Computed values

| Crystal | Space group | Functional | Net magnetic moment [μB/formula unit] |
|---|---|---|---|
| alpha-Hf2O(PO4)2 | C2/m | r2SCAN+rVV10 | 0.00 |